Simulation summary

We ran PET-MAD-S 1.6 (machine-learned potential) on ordered In0.2Ga0.8P0.4Sb0.6 in R3m, No. 160 and found that its cell volume V (hexagonal axes, 30 atoms) is 793.7 Å³.

When RaIr2Si2 in I4/mmm, No. 139 is calculated with PBEsol, the cell volume V is 207.5 Å³ and the number of formula units Z is 2.

We ran r2SCAN on ordered Zr0.75Ti0.25N in Pm-3m, No. 221 and found that its cell volume V is 92.16 Å³, its number of atoms in the cell is 8 and its volume per atom is 11.52 Å³.

When HfNbAsP in P63mc, No. 186 is calculated with r2SCAN, the cell volume V is 143.3 Å³ and the number of formula units Z is 2.

We ran r2SCAN+D3(BJ) on C10H6Cl2N2S2 in P-1, No. 2 and found that its cell volume V (44 atoms) is 542.9 Å³.

When Ta3NiB3 in Cmcm, No. 63 is calculated with r2SCAN, the cell volume V (28 atoms) is 310.0 Å³.

We ran r2SCAN on LiPN2 in P41212, No. 92 and found that its cell volume V (Z = 4) is 150.2 Å³.

When PtRuCu2Al6 in P3m1 is calculated with PBEsol, the cell volume V (Z = 1) is 152.6 Å³.

When MnNi2Al in Fm-3m is calculated with r2SCAN+rVV10, the cell volume V is 190.1 Å³ and the number of atoms in the cell is 16.

We ran LDA on Na2PbZnF6 in Fm-3m and found that its cell volume V is 628.0 Å³, its number of atoms in the cell is 40 and its volume per atom is 15.70 Å³.

We ran rev-vdW-DF2 on HfTiSe2Te2 in Pm, No. 6 and found that its cell volume V is 154.7 Å³ and its number of formula units Z is 1.

We ran MACE-MPA-0 (machine-learned potential) on ordered In0.4Ga0.6P in R3m, No. 160 and found that its cell volume V (hexagonal axes) is 696.6 Å³ and its number of atoms in the cell is 30.

When SrMgTiPt2 in I-4m2, No. 119 is calculated with HSE06, the cell volume V is 211.3 Å³, the number of formula units Z is 2 and the volume per atom is 21.13 Å³.

We ran r2SCAN on LuAgS2 in I41md, No. 109 and found that its cell volume V is 336.6 Å³, its number of formula units Z is 4 and its volume per atom is 21.04 Å³.

When 3R-WS2 in R3m is calculated with GFN1-xTB (tight binding) (remark: doubtful: it relaxed to a cell whose proportions differ from the given one's by over 8%), the cell volume V (hexagonal axes) is 152.5 Å³ and the number of formula units Z is 3.

When Ni5RhPt6 in Immm, No. 71 is calculated with r2SCAN, the cell volume V is 321.6 Å³ and the number of atoms in the cell is 24.

When Ba3YInSb4 in P212121, No. 19 is calculated with r2SCAN, the cell volume V is 1406 Å³ and the number of atoms in the cell is 36.

When alpha-stannous oxide in P4/nmm, No. 129 is calculated with optB86b-vdW, the cell volume V is 70.11 Å³ and the number of atoms in the cell is 4.

We ran PET-OMAD-S (machine-learned potential) on CsCl-type TiRe and found that its cell volume V (2 atoms) is 29.31 Å³ and its volume per atom is 14.65 Å³.

When SrBe2Ge2O7 in Pmn21, No. 31 is calculated with r2SCAN, the cell volume V is 273.1 Å³, the number of atoms in the cell is 24 and the volume per atom is 11.38 Å³.

When AlPO4 (aluminum orthophosphate) in C2/m, No. 12 is calculated with r2SCAN, the cell volume V is 353.0 Å³ and the number of formula units Z is 4.

When FeRu3Si4 in Im-3m, No. 229 is calculated with LDA, the cell volume V is 186.8 Å³ and the number of formula units Z is 2.

We ran r2SCAN+rVV10 on RuP3 in C2/c, No. 15 and found that its cell volume V (32 atoms) is 486.7 Å³.

When NiFe2Co in P-6m2, No. 187 is calculated with PET-OMat-S (machine-learned potential), the cell volume V (Z = 1) is 44.81 Å³.

When SnO2 (stannic oxide) in P6422, No. 181 is calculated with LDA, the cell volume V is 199.7 Å³ and the number of formula units Z is 3.

We ran PET-MAD-S 1.6 (machine-learned potential) on alpha-titanium and found that its cell volume V (2 atoms) is 34.89 Å³ and its volume per atom is 17.45 Å³.

When Tl2PdSe2 in Immm, No. 71 is calculated with PBEsol, the cell volume V (Z = 2) is 251.0 Å³.

We ran PET-OMat-S (machine-learned potential) on B2 NbRu in Pm-3m and found that its cell volume V (2 atoms) is 32.12 Å³.

When MnCd3Se4 in P-42m, No. 111 is calculated with MACE-MPA-0 (machine-learned potential), the cell volume V is 232.9 Å³ and the number of formula units Z is 1.

When HfZrSi2C4 in P3m1, No. 156 is calculated with r2SCAN-L, the cell volume V is 106.0 Å³ and the number of formula units Z is 1.

When LiBaYS3 in Cmcm, No. 63 is calculated with r2SCAN, the cell volume V is 569.3 Å³ and the number of atoms in the cell is 24.

We ran r2SCAN on Pb2Si7C in Cm, No. 8 and found that its cell volume V (20 atoms) is 429.1 Å³.